Simulation summary

CsCoScF6 in C2/m / r2SCAN+U / energy above the hull (EAH) 0.0 meV/atom / calculated density 3.83 g/cm³
Rb3KAu2Bi2 in Pm / r2SCAN+rVV10 / energy above the hull (EAH) 2 meV/atom / cohesive energy Ec 2.50 eV/atom / calculated density 6.18 g/cm³ / formation energy per atom including spin-orbit coupling -0.463 eV/atom